1. Ba2AgSb (space group Fm-3m), at 300 K: r2SCAN+rVV10 50% quantile of the κL-weighted phonon frequency distribution for a 100 nm grain size 48 cm^-1, 90% quantile of the κL-weighted phonon frequency distribution for a 100 nm grain size 79 cm^-1
2. monoclinic NiGdO₂ (space group C2/m): r2SCAN+U electron effective mass for density of states calculations 7.4 m₀, 300 K effective density of conduction-band states NC 5e+20 per cm³, energy distance to the next-lowest conduction band with the same spin orientation 0.00 eV, hole mass 3.5 m₀, hole density-of-states effective mass 7.5 m₀, Nv at 300 K 5.2e+20 per cm³
3. crystalline OsRu–ZrO₂ interface: r²SCAN (remark: a learned potential made the glass; this method failed its lab check) effective work function of the metal on the dielectric 4.670 eV
4. orthorhombic AlMnSc (space group Amm2): r²SCAN nearest-neighbour Mn–Mn distance 2.56 Å, dNN(Mn–Al) 2.58 Å, dNN(Sc–Mn) 3.01 Å
5. face-centered tetragonal In, +1.6% uniaxial strain along [110]: r²SCAN lattice parameter a 3.229 Å, c lattice constant 5.066 Å, D_calc 7.219 g cm⁻³, mean NN distance 3.229 Å, shortest In–neighbor distance in the first coordination shell 3.229 Å, longest center-to-vertex distance in the In coordination polyhedron 3.425 Å; vs experiment: unstrained In (face-centred tetragonal, I4/mmm): density = 7.29 g/cm³ (293 K, X-ray diffraction); unstrained In (tetragonal, I4/mmm): a = 3.252, c = 4.946 Å (299 K)
6. trigonal PtSeTe (space group P3̄m1): optB88-vdW (remark: without LO-TO splitting) top zone-centre optical mode 199 cm^-1
7. cubic BiPt₄La (space group F4̄3m): HSE theoretical band gap Eg 0.00 eV
8. tetragonal AuCu₂PS₄ (space group I4̄2m): r²SCAN theoretical band gap Eg 1.07 eV